r2SCAN, harmonic predicts that the barium hafnium oxide Ba3Hf2O7 in I4/mmm has an edge wavenumber ratio ν_high/ν_low for the first gap in the r2SCAN lattice vibration spectrum (1 in the absence of a gap) of 1.04, a zero-point vibrational energy (ZPVE) from the r2SCAN meta-GGA of 49.1 meV/atom and a phonon entropy at 298 K calculated with r2SCAN of 324 J/(mol K).